Simulation summary

In2O7Ti2 (C2/m) by self-consistent phonons (a learned potential corrected by r2SCAN, on DFT's structure as the potential relaxed it when warm) => lowest temperature of dynamical stability from SCPH with an r2SCAN-corrected MLIP 0.0 K, lattice anharmonicity σ at room temperature (SCPH with an r²SCAN-corrected force field, zero-point effects omitted) 0.22, static frequency of the softest cell-doubling mode at room temperature (SCPH, r2SCAN-corrected potential) 46 1/cm, static frequency of the lowest-lying zone-centre optic mode at room temperature by SCPH with an interatomic potential corrected to the r2SCAN level 108 1/cm, SCPH lowest static phonon frequency of the superlattice at room temperature with an interatomic potential corrected to the r2SCAN level 46 1/cm, S_vib (300 K, SCPH, r2SCAN-corrected MLIP) 216 J/(mol K)
CaLi4P2 (R-3m) by self-consistent phonons (a learned potential corrected by r2SCAN, on DFT's structure as the potential relaxed it when warm) => lowest temperature of dynamical stability from SCPH with an r2SCAN-corrected MLIP 0.0 K, lattice anharmonicity σ at room temperature (SCPH with an r²SCAN-corrected force field, zero-point effects omitted) 0.22, static frequency of the softest cell-doubling mode at room temperature (SCPH, r2SCAN-corrected potential) 75 1/cm, static frequency of the lowest-lying zone-centre optic mode at room temperature by SCPH with an interatomic potential corrected to the r2SCAN level 143 1/cm, SCPH lowest static phonon frequency of the superlattice at room temperature with an interatomic potential corrected to the r2SCAN level 75 1/cm, S_vib (300 K, SCPH, r2SCAN-corrected MLIP) 153.3 J/(mol K)
KNbS2 (P21/m) by self-consistent phonons (a learned potential corrected by r2SCAN, on DFT's structure as the potential relaxed it when warm) => lowest temperature of dynamical stability from SCPH with an r2SCAN-corrected MLIP 0.0 K, lattice anharmonicity σ at room temperature (SCPH with an r²SCAN-corrected force field, zero-point effects omitted) 0.20, static frequency of the softest cell-doubling mode at room temperature (SCPH, r2SCAN-corrected potential) 48 1/cm, static frequency of the lowest-lying zone-centre optic mode at room temperature by SCPH with an interatomic potential corrected to the r2SCAN level 83 1/cm, SCPH lowest static phonon frequency of the superlattice at room temperature with an interatomic potential corrected to the r2SCAN level 48 1/cm, S_vib (300 K, SCPH, r2SCAN-corrected MLIP) 113.6 J/(mol K)
Cd3MgSe4 (P-43m) by self-consistent phonons (a learned potential corrected by r2SCAN+rVV10, on DFT's structure as the potential relaxed it when warm) => lowest temperature of dynamical stability from SCPH with an r2SCAN-corrected MLIP 0.0 K, lattice anharmonicity σ at room temperature (SCPH with an r²SCAN-corrected force field, zero-point effects omitted) 0.26, static frequency of the softest cell-doubling mode at room temperature (SCPH, r2SCAN-corrected potential) 29 1/cm, static frequency of the lowest-lying zone-centre optic mode at room temperature by SCPH with an interatomic potential corrected to the r2SCAN level 39 1/cm, SCPH lowest static phonon frequency of the superlattice at room temperature with an interatomic potential corrected to the r2SCAN level 23 1/cm, S_vib (300 K, SCPH, r2SCAN-corrected MLIP) 321.6 J/(mol K)